Calculated properties

r2SCAN+rVV10 shifted to the HSE06 gap run on Rb2PaU2Se6 (C2/m, monoclinic) finished: n_∞ = 2.82, high-frequency relative permittivity = 7.95, real refractive index (589 nm) = 2.03, zero-frequency electronic birefringence Δn(0) = 0.918, birefringence at a wavelength of 589 nm = 0.393, absorption threshold for vertical transitions at α = 1 μm⁻¹ = 0.99 eV
r2SCAN + SOC run on NiRh5Zn4 (P4/mmm) finished: magnetic anisotropy energy density = -0.36 MJ/m³, magnetic anisotropy ΔE = -0.098 meV per magnetic atom, spin magnetization μ₀M = 0.22 T
PET-OMat-S (machine-learned potential) run on Ir7Ga (Fm-3m) finished: lowest zone-center optical phonon frequency (negative if imaginary) = 69.43 cm-1
r2SCAN + SOC run on AgZnPS4 (Pna2_1, orthorhombic), electron carriers finished: thermopower at 900 K for a doping level of 1e+18 cm⁻³ = -727 μV K⁻¹, thermopower at 900 K for a doping level of 1e+19 cm⁻³ = -529 μV K⁻¹, thermopower at 900 K for a doping level of 1e+20 cm⁻³ = -332 μV K⁻¹, thermopower at 900 K for a doping level of 1e+21 cm⁻³ = -145 μV K⁻¹
r2SCAN run on CaAg(SeO3)2 (C2/c) finished: elastic tensor component C44 = 40.2 GPa, elastic tensor component C55 = 16.4 GPa, elastic tensor component C66 = 14.2 GPa, elastic tensor component C15 = -2.8 GPa, elastic tensor component C25 = 10.8 GPa, elastic tensor component C35 = 7.7 GPa
r2SCAN+rVV10 run on Mg4Te3S (Pmn21) finished: tellurium 5s occupation number per atom = 1.9, DOS-weighted average of E − E_VBM over occupied Te 5s states = -9.81 eV, tellurium 5p occupation number per atom = 5.4, DOS-weighted average of E − E_VBM over occupied Te 5p states = -1.28 eV, sulfur 3p occupation number per atom = 5.4, DOS-weighted average of E − E_VBM over occupied S 3p states = -2.52 eV
PET-MAD-S 1.6 (machine-learned potential) run on ZrSi2C3 (Imm2, orthorhombic), -1.2% biaxial strain in the (100) plane finished: strain energy = 4.308 meV atom⁻¹, ⟨σ_∥⟩ (tension positive) = -4.958 GPa
PBEsol run on LiBaSb (P6_3/mmc, hexagonal) (remark: without LO-TO splitting) finished: highest optical phonon frequency at Γ = 334 cm-1
rVV10 run on BaIn2 (Imma, orthorhombic) finished: density of electronic states g(E) within roughly 0.4 eV on either side of the Fermi level = 0.352 states/eV per atom
HSE06 run on monoclinic Cu2GeS3 (Cc) finished: 300 K lattice thermal conductivity (LTC) along a from the Peierls–Boltzmann equation using HSE06 = 4.16 W/m·K, lattice thermal conductivity along the b axis at 300 K from the Boltzmann transport equation with HSE06 = 3.72 W/m·K, HSE06 lattice thermal conductivity κ_lat in the c direction at 300 K from the phonon Boltzmann equation = 4.10 W/m·K, phonon mean free path at which the normalized cumulative κ_L reaches 0.5 (BTE with HSE06, T = 300 K) = 115.9 nm, isotopically pure mean κ_L at 300 K (HSE06, BTE) = 3.91 W/m·K, four-phonon scattering fraction for heat-carrying phonons at 300 K (BTE, HSE06) = 12.4 %; vs experimental value: thermal conductivity 1.2 W/(m K) (polycrystal, 298 K)
r2SCAN+rVV10 run on amorphous As46Ge21Se33 (remark: a learned potential made the glass) finished: harmonic specific heat at 100 K = 0.218 kJ/(kg K), harmonic specific heat at 150 K = 0.267 kJ/(kg K), harmonic specific heat at 200 K = 0.291 kJ/(kg K), harmonic specific heat at 250 K = 0.303 kJ/(kg K), harmonic specific heat at 300 K = 0.311 kJ/(kg K), harmonic specific heat at 400 K = 0.319 kJ/(kg K)
r2SCAN run on MgTaCo2 (Fm-3m, cubic) finished: unscreened Drude plasma energy = 3.86 eV, position of the lowest plasmon resonance = 15.90 eV, solar absorptance of an opaque sample = 47 %, VLT (10 nm film) = 17 %, absorptive part ε_2 of the interband dielectric function averaged from 800 to 2500 nm = 17
r2SCAN run on Y2NiPt3Al2 (P3m1, trigonal) finished: real dielectric function ε_1(633 nm) = -5.2, Im(ε) at 633 nm = 12
r2SCAN+U run on CuFe(BO3)2 (R-3, rhombohedral) finished: net magnetization = 0.30 μ_B/atom
r2SCAN+U+rVV10 shifted to the HSE06 gap run on Tl3Mn2Cl7 (I4/mmm) finished: absorption threshold for vertical transitions at α = 1 μm⁻¹ = 4.91 eV, calculated absorption onset relative to the band gap = 0.24 eV, absorption threshold for vertical transitions at α = 10 μm⁻¹ = 5.29 eV, absorption coefficient at 589 nm from direct transitions = 0.00 per μm, ideal solar cell efficiency η (thickness L = 0.5 μm, direct absorption) = 0.0 %
r2SCAN run on La2GaSi3 (Imm2, orthorhombic) finished: real dielectric function ε_1(633 nm) = -0.57, Im(ε) at 633 nm = 17